DFT results

BaS2 in Immm
functional: DFT-HSE06
optical permittivity ε_opt: 4.22
real part of the refractive index: 2.05
optical anisotropy Δn: 0.281
sub-bandgap reflectance: 0.119
α_el: 11.1 Å³ per formula unit

CdHgZn2Te4 in Cm
functional: DFT-r2SCAN
conduction-band effective mass: 0.08 m₀

C14H9ClN2 in P2_1
functional: r2SCAN+rVV10
⟨V_Bader⟩(C): 10.0 Å3
⟨V_Bader⟩(H): 6.5 Å3
⟨V_Bader⟩(N): 15.3 Å3
⟨V_Bader⟩(Cl): 29.3 Å3

InIrF6 in C2/m
functional: r2SCAN+rVV10
theoretical lowest direct bandgap: 2.10 eV
theoretical band gap with SOC: 1.84 eV

AgHfTeO6 in C2/c
functional: DFT-r2SCAN
θ_CW: -92 K

RbNbOBr4 in C2, at T = 300 K
functional: r2SCAN+rVV10
κ_L,a: 0.50 W/(m·K)
κ_L,b: 2.2 W/(m·K)
κ_L along c: 0.90 W/(m·K)

cobalt nickel antimonide (CoNi2Sb6) in P-31m
functional: DFT-r2SCAN
L* (CIELAB colour): 86
CIE a*: 0.00
b* (CIELAB color): 0.00
chroma C*: 0.00

Ba-Au-In compound Ba2Au2In in C2/c
functional: DFT-r2SCAN
N(E_F) with SOC: 0.61 per eV per atom

barium nickel platinum oxide (Ba2NiPtO6) in Fm-3m
functional: r2SCAN+U
λ at the reflectance dip: 580 nm
reflectance at the dip: 6 %

NbRh3In2 in P4/mmm
functional: DFT (LDA)
mean density of states in a window of roughly ±0.2 eV centred on E_F: 0.563 states/eV per atom

TiVCAs in P-3m1
functional: DFT-r2SCAN
remark: metallic, and in good metals electrons carry most of the heat
bulk-to-shear modulus ratio: 1.49
longitudinal wave velocity: 7.81 km s⁻¹
shear wave velocity: 4.65 km s⁻¹
mean sound velocity v_m: 5.14 km s⁻¹
Debye temperature (Θ_D): 661 K
glass limit of κ_lat: 1.8 W/(m·K)

Ba-Mg-Ag-Zn compound BaMg2AgZn in I4mm
functional: DFT-PBEsol
bulk modulus: 38 GPa